r2SCAN+rVV10 run on VHfNaSe4 (Cm) finished: magnetic moment per atom = 0.00 μB/atom
r2SCAN meta-GGA run on Cs2SrPbF6 (Fm-3m) finished: Vzz(Cs) = 0.00 ×10²¹ V/m², Vzz(Sr) = 0.00 ×10²¹ V/m², Vzz(Pb) = 0.00 ×10²¹ V/m², Vzz(F) = 1.42 ×10²¹ V/m², EFG asymmetry parameter η at the F site = 0.00
vdW-DF3-opt1 run on ordered Sr0.5Ca0.5I2 (P2/m), Br-for-I substitution (Br_I) (next to 1 Ca and 2 Sr), on 1 of 16 sublattice sites finished: substitution energy = -0.49 eV
r2SCAN meta-GGA run on CaY2ZrN4 (P2/m) finished: perceptual lightness L* = 59, CIE 1976 a* coordinate = 1, CIELAB yellow-blue coordinate b* = 2, chroma in the CIE L*a*b* colour space = 2
r2SCAN+rVV10 run on C14H14Cl2N4Zn (P21) finished: elastic stiffness C11 = 17.8 GPa, elastic stiffness C12 = 9.8 GPa, elastic stiffness C13 = 12.0 GPa, elastic stiffness C22 = 22.5 GPa, elastic stiffness C23 = 10.9 GPa, elastic stiffness C33 = 29.2 GPa
r2SCAN meta-GGA run on Mg5Pt6Ag (Immm) finished: absorption cross section per unit volume of a small sphere in water from 400 to 700 nm = 20 μm²/μm³, absorption cross section per unit volume of a small sphere in water from 700 to 1350 nm = 5.8 μm²/μm³
r2SCAN meta-GGA run on BaGeB2S6 (P1) finished: Kurtz–Perry effective second-harmonic generation coefficient dKP = 16.7 pm/V, maximum SHG coefficient d for parallel pump and harmonic polarizations = 26.0 pm/V, Miller δ = 0.158 pm/V
HSE06 hybrid DFT run on TaHfSi (P4/nmm) finished: frequency of the lowest Γ-point optical mode (negative values denote imaginary frequencies) = 103.1 cm-1
r2SCAN meta-GGA run on MoW2TaTi10N14 (P1) finished: E_f = -1.49 eV per atom
r2SCAN meta-GGA run on amorphous Al21.1Si19.5O36.8N22.6 (remark: a learned potential made the glass) finished: formation energy per atom (ΔEf) = -2.231 eV per atom
r2SCAN meta-GGA run on AuPt4Sc5 (P4/mmm) finished: Sc 3d PDOS at EF (states/eV/Sc atom) = 0.57, Pt 5d PDOS at EF (states/eV/Pt atom) = 0.26, Au 5d PDOS at EF (states/eV/Au atom) = 0.085
r2SCAN+rVV10 run on amorphous indium-germanium-antimony-selenium (5 at.% In, 9 at.% Ge, 23 at.% Sb and 63 at.% Se) (remark: a learned potential made the glass) finished: mass density ρm = 4.953 g/cc, Young's modulus = 18.568 GPa, mean coordination number ⟨r⟩ = 2.717, average bond length = 2.573 Å, formation energy per atom (E_form) = -0.242 eV per atom